DFT results

## C17H14BFN2O2 (P21)
r²SCAN+rVV10 shifted to the HSE06 gap results
refractive index at 589 nm (at 14° from c): 1.83
refractive index at 589 nm (at 13° from a): 2.18
refractive index at 589 nm (along b): 2.30

## RbCaGaF6 (Imma)
r²SCAN shifted to the HSE06 gap results
refractive index at 589 nm (along a): 1.43
refractive index at 589 nm (along b): 1.44
refractive index at 589 nm (along c): 1.43

## CsTlWCl6 (No. 149)
r²SCAN+U+rVV10 shifted to the HSE06 gap results
refractive index at 589 nm (across c): 1.94
refractive index at 589 nm (along c): 1.87

## Sr5Bi2Te2S6 (P-3m1)
r²SCAN+rVV10 shifted to the HSE06 gap results
refractive index at 589 nm (across c): 3.49
refractive index at 589 nm (along c): 3.10

## RbCdGaF6 (No. 74)
r²SCAN shifted to the HSE06 gap results
refractive index at 589 nm (along a): 1.47
refractive index at 589 nm (along b): 1.47
refractive index at 589 nm (along c): 1.46

## Cu2HgSiS4 (No. 121)
r²SCAN shifted to the HSE06 gap results
refractive index at 589 nm (across c): 3.07
refractive index at 589 nm (along c): 2.85

## CsHgTe (No. 71)
r²SCAN+rVV10 shifted to the HSE06 gap results
refractive index at 589 nm (along a): 4.71
refractive index at 589 nm (along b): 2.28
refractive index at 589 nm (along c): 2.86

## Cu3Co3Te2O16 (No. 1)
r²SCAN+U shifted to the HSE06 gap results
refractive index at 589 nm (at 56° from a): 2.18
refractive index at 589 nm (at 21° from b): 3.44
refractive index at 589 nm (at 25° from c): 3.46

## CaSc2Se4 (P2/m)
r²SCAN+rVV10 shifted to the HSE06 gap results
refractive index at 589 nm (nearly perpendicular to the ab plane): 2.70
refractive index at 589 nm (along b): 2.97
refractive index at 589 nm (at 6° from a): 3.06

## PH4I (P4/nmm)
r²SCAN shifted to the HSE06 gap + SOC results
refractive index at 589 nm (across c): 2.10
refractive index at 589 nm (along c): 2.14

## Na3Mn2USe6 (No. 12)
r²SCAN shifted to the HSE06 gap results
refractive index at 589 nm (at 32° from a): 2.51
refractive index at 589 nm (at 13° from c): 2.50
refractive index at 589 nm (along b): 2.74

## AgHg2GaF8 (No. 12)
r²SCAN shifted to the HSE06 gap results
refractive index at 589 nm (along b): 1.67
refractive index at 589 nm (at 8° from c): 1.70
refractive index at 589 nm (nearly perpendicular to the bc plane): 2.03

## C12H12BrIO2 (No. 2)
r²SCAN+rVV10 shifted to the HSE06 gap results
refractive index at 589 nm (at 16° from b): 1.61
refractive index at 589 nm (at 54° from a): 1.78
refractive index at 589 nm (at 36° from a): 1.97

## EuAl4S7 (No. 31)
r²SCAN shifted to the HSE06 gap results
refractive index at 589 nm (along a): 2.08
refractive index at 589 nm (along b): 2.05
refractive index at 589 nm (along c): 2.05

## lanthanum scandium borate (LaSc3(BO3)4) (No. 15)
r²SCAN shifted to the HSE06 gap results
refractive index at 589 nm (at 31° from c): 1.77
refractive index at 589 nm (along b): 1.84
refractive index at 589 nm (at 46° from a): 1.84
observed: LaSc3(BO3)4 (phase not stated): refractive index = 1.828 (single crystal, at 1000 nm, along z)

## Pb3SnBr6Cl2 (No. 12)
r²SCAN shifted to the HSE06 gap + SOC results
refractive index at 589 nm (at 40° from a): 2.35
refractive index at 589 nm (along b): 2.52
refractive index at 589 nm (at 36° from c): 2.52

## VP2H8Br6 (No. 87)
r²SCAN+rVV10 shifted to the HSE06 gap results
refractive index at 589 nm (across c): 2.25
refractive index at 589 nm (along c): 2.91

## C8H8NO9Pr (No. 2)
r²SCAN+rVV10 shifted to the HSE06 gap results
refractive index at 589 nm (at 36° from a): 1.62
refractive index at 589 nm (at 27° from b): 1.87
refractive index at 589 nm (at 52° from c): 1.94

## K3Y2CrSe6 (C2/m)
r²SCAN+rVV10 shifted to the HSE06 gap results
refractive index at 589 nm (perpendicular to the ab plane): 2.48
refractive index at 589 nm (along b): 2.83
refractive index at 589 nm (along a): 2.83

## Li3Ag3P2S8 (P1)
r²SCAN shifted to the HSE06 gap results
refractive index at 589 nm (nearly perpendicular to the ac plane): 2.32
refractive index at 589 nm (at 4° from a): 2.38
refractive index at 589 nm (along c): 2.40

## Li2PbMgO4 (No. 119)
r²SCAN shifted to the HSE06 gap results
refractive index at 589 nm (across c): 2.10
refractive index at 589 nm (along c): 2.19

## KLiPbCl4 (No. 11)
r²SCAN+rVV10 shifted to the HSE06 gap results
refractive index at 589 nm (along b): 1.85
refractive index at 589 nm (at 29° from a): 1.89
refractive index at 589 nm (at 11° from c): 1.92

## Ca4MgSe5 (No. 166)
r²SCAN+rVV10 shifted to the HSE06 gap results
refractive index at 589 nm (across c): 2.38
refractive index at 589 nm (along c): 2.39

## CdPtCl6 (No. 163)
r²SCAN+rVV10 shifted to the HSE06 gap results
refractive index at 589 nm (across c): 2.15
refractive index at 589 nm (along c): 2.13

## beryllium selenide (BeSe) (No. 136)
r²SCAN shifted to the HSE06 gap results
refractive index at 589 nm (across c): 2.40
refractive index at 589 nm (along c): 2.36

## K7O2BrCl2 (No. 139)
r²SCAN+rVV10 shifted to the HSE06 gap results
refractive index at 589 nm (across c): 1.65
refractive index at 589 nm (along c): 1.66

## C14H9N3O3 (No. 4)
r²SCAN+rVV10 shifted to the HSE06 gap results
refractive index at 589 nm (at 43° from c): 1.82
refractive index at 589 nm (along b): 1.99
refractive index at 589 nm (at 39° from a): 2.04

## HoCoB5O10 (No. 14)
r²SCAN+U shifted to the HSE06 gap results
refractive index at 589 nm (at 13° from a): 1.74
refractive index at 589 nm (along b): 1.77
refractive index at 589 nm (at 53° from c): 1.78

## MnPO3F·2H2O (No. 2)
r²SCAN+U+rVV10 shifted to the HSE06 gap results
refractive index at 589 nm (at 21° from c): 1.55
refractive index at 589 nm (at 32° from a): 1.59
refractive index at 589 nm (at 23° from b): 1.60

## Ba4FeGa2S6F4 (No. 62)
r²SCAN shifted to the HSE06 gap results
refractive index at 589 nm (along a): 2.02
refractive index at 589 nm (along b): 1.97
refractive index at 589 nm (along c): 2.04

## ordered SrBr1.5Cl0.5 (No. 12)
r²SCAN+rVV10 shifted to the HSE06 gap results
refractive index at 589 nm (at 20° from c): 1.75
refractive index at 589 nm (along b): 1.77
refractive index at 589 nm (at 43° from a): 1.77

## CuMgAuO4 (No. 74)
r²SCAN shifted to the HSE06 gap results
refractive index at 589 nm (along a): 2.66
refractive index at 589 nm (along b): 2.31
refractive index at 589 nm (along c): 1.91